Simulation summary

When antiperovskite Mg<sub>3</sub>PN is calculated with DFT (r2SCAN), the modulus of rigidity is 85.9 GPa, the modulus of elasticity is 200 GPa, the Poisson ratio is 0.17, the mass per unit volume is 2.74 g cm⁻³, the hydrostatic bulk modulus is 100 GPa and the universal anisotropy index A^U is 0.01.
We ran vdW-DF3-opt2 on triclinic GeSi<sub>16</sub>Se<sub>15</sub>S<sub>16</sub> in P1, #1 and found that its ΔE<sub>f</sub> is -0.48 eV atom⁻¹.
We ran DFT (r2SCAN) on Sr10Ni5O19 in Immm and found that its ΔE<sub>f</sub> is -2.25 eV atom⁻¹.
When tetragonal La<sub>3</sub>PtIn<sub>11</sub> intermetallic in P4/mmm, #123 is calculated with DFT (r2SCAN), the unscreened intraband plasma energy is 4.42 eV, the lowest bare plasma energy over all polarisations is 2.87 eV, the energy of the lowest-lying plasmon is 11.85 eV, the LSPR quality factor −ε′/ε″ (λ = 633 nm) is 0.59, the solar-weighted absorptance of an optically thick sample is 31 % and the luminous transmittance of a 10 nm thick film is 21 %.
We ran DFT (r2SCAN) on NaTl2Sc3F12 in R-3m and found that its V/N is 17.4 Å³ per atom.
When the CuI(11-20) [P6<sub>3</sub>mc]/ZnSiO<sub>3</sub>(110) [C2/c] interface is calculated with r2SCAN+rVV10, the work of separation per unit area is 0.50 J/m2, the shortest nearest-neighbour distance across the interface is 1.97 Å and the dipole-induced potential shift at the interface is -0.53 eV.
We ran DFT (r2SCAN) on tetragonal BaRhAgSn<sub>2</sub> intermetallic in I-4m2, #119 and found that its D(E<sub>F</sub>) with spin-orbit interaction is 0.72 per eV per atom.
We ran r2SCAN+rVV10 on the ZnTe(100) [F-43m]/Ba<sub>2</sub>In<sub>2</sub>O<sub>5</sub>(100) [Ima2] interface and found that its shortest nearest-neighbour distance across the interface is 1.84 Å.
When the (010) surface of In2AlN2P in Imm2 (10.0 Å film) is calculated with hybrid DFT (HSE06) (remark: doubtful: it includes the strain energy of another functional's geometry), the specific surface energy is 0.02 J/m2.
We ran DFT (r2SCAN) on tetragonal zirconium cobalt silicide ZrCo<sub>2</sub>Si<sub>2</sub>(101) surface in I4/mmm, #139 (half a plane of Zr termination above Co) and found that its work function is 3.83 eV.
When YZrCu in Cmcm is calculated with DFT (r2SCAN), the imaginary dielectric function ε<sub>2</sub> (interband only) at 3 eV is 9.9 and the imaginary dielectric function ε<sub>2</sub> (interband only) at 5 eV is 8.1.
We ran DFT (r2SCAN) on cubic Nb<sub>15</sub>Rh intermetallic in Pm-3m, #221 and found that its imaginary dielectric function ε<sub>2</sub> (interband only) at 3 eV is 17 and its imaginary dielectric function ε<sub>2</sub> (interband only) at 5 eV is 17.
We ran DFT (r2SCAN) on Pd3AgSe6 in R3 and found that its lattice constant a is 6.554 Å and its c lattice constant is 16.96 Å.
We ran DFT (r2SCAN) on Sr2Mg3Ag2 in C2/m and found that its L* is 87, its color coordinate a* is 0.00, its b* (CIELAB color) is 2 and its CIELAB chroma C* is 2.
When orthorhombic Na<sub>2</sub>CoGeO<sub>4</sub> in Pmn2<sub>1</sub>, #31 is calculated with r2SCAN+U, the energy separation to the next valence band of the same spin is 0.00 eV.
We ran r2SCAN+rVV10 on the TaC(100)–1L MoTe<sub>2</sub> interface and found that its unrelaxed interfacial cleavage energy is 0.864 J/m2, its vertical distance between the monolayer and the surface is 3.04 Å and its WF of the contact is 3.63 eV.
We ran MACE-MPA-0 (machine-learned potential) on Sc5In3 in I4/mmm and found that its ΔE<sub>f</sub> is -0.36 eV atom⁻¹.
We ran hybrid DFT (HSE06) on trigonal HgGeTeO<sub>6</sub> in P312, #149 and found that its calculated minimum direct energy gap is 3.19 eV, its calculated SOC-corrected band gap is 2.29 eV and its calculated lowest direct bandgap including spin-orbit interaction is 3.13 eV.
When B2 NiAl in Pm-3m, #221 is calculated with LAK, the stiffness matrix element C33 is 215 GPa, the stiffness matrix element C44 is 131 GPa and the stiffness matrix element C66 is 131 GPa. In the lab, it shows a C44 of 112 GPa (B2, single crystal, 298 K).
We ran rigid-ion Morse (force field) on rhombohedral nickel titanium oxide NiTiO<sub>3</sub> in R3, #146 and found that its min. optical phonon freq. at Γ (imag. as negative) is 48.24 cm-1.
When tetragonal Sr<sub>2</sub>PtGa<sub>7</sub> intermetallic in P-4m2, #115 is calculated with DFT (r2SCAN), the unscreened intraband plasma energy is 5.05 eV, the lowest bare plasma energy over all polarisations is 3.36 eV, the energy of the lowest-lying plasmon is 13.03 eV, the LSPR quality factor −ε′/ε″ (λ = 633 nm) is 0.01, the solar-weighted absorptance of an optically thick sample is 38 % and the luminous transmittance of a 10 nm thick film is 18 %.
We ran r2SCAN with HSE06 band edges on a crystalline W<sub>3</sub>Cr/a-Al<sub>2</sub>O<sub>3</sub> gate stack, with 7 interfacial O atoms per nm² (remark: a learned potential made the glass; doubtful) and found that its p-type barrier height is 3.719 eV.
When Ca2Pt3Al4Si in P-4m2 is calculated with DFT (r2SCAN), the intraband plasma frequency is 5.26 eV, the Fermi velocity v<sub>F</sub> (rms) is 6.90 ×10⁵ m/s, the product of resistivity and mean free path is 12.8 ×10⁻¹⁶ Ω m², the min. plasma freq. is 3.09 eV, the largest principal plasma frequency is 6.06 eV and the ρ<sub>0λ</sub> along the best axis is 9.66 ×10⁻¹⁶ Ω m².
We ran r2SCAN+rVV10 on triclinic C<sub>30</sub>H<sub>28</sub>N<sub>2</sub>O<sub>14</sub>Zn<sub>3</sub> in P-1, #2 and found that its convex hull distance ΔE<sub>hull</sub> is 156 meV/atom, its cohesive energy E<sub>c</sub> is 5.03 eV atom⁻¹ and its mass per unit volume is 1.82 g cm⁻³.